First-principles data

Compound  Space group  System  Theory  Substitution energy [eV]
tetragonal BiZnPd6  No. 123  Mg_{Bi} defect, 1-in-4 replacement  HSE06  -0.44
tetragonal CuK4CsO2Se  No. 123  N_{O} defect, 1-in-8 replacement  r²SCAN  4.57